First-principles data

GW (G0W0 from r²SCAN) run on α-hexacelsian (BaAl2Si2O8) finished: computed smallest direct gap = 8.47 eV, Z_VBM = 0.81, quasiparticle weight at the conduction band minimum = 0.88, computed energy gap including spin-orbit interaction = 8.27 eV, computed smallest same-k valence-to-conduction gap with SOC = 8.46 eV
HSE run on AgPdSbS3 [#19] finished: computed smallest direct gap = 1.66 eV, computed energy gap including spin-orbit interaction = 1.59 eV, computed smallest same-k valence-to-conduction gap with SOC = 1.64 eV
HSE run on ilmenite-type MgSnO3 finished: computed smallest direct gap = 4.77 eV, computed energy gap including spin-orbit interaction = 4.56 eV [experimental value: MgSnO3 (phase not stated): optical gap = 3.38 eV (film, direct allowed, spray-deposited from 1:1 Mg:Sn solution, annealed at 500 C, Tauc plot)]
GW (G0W0 from r²SCAN) run on Mg3ZnO4 [Pm-3m] finished: computed smallest direct gap = 6.38 eV, Z_VBM = 0.80, quasiparticle weight at the conduction band minimum = 0.85, computed energy gap including spin-orbit interaction = 5.11 eV, computed smallest same-k valence-to-conduction gap with SOC = 6.37 eV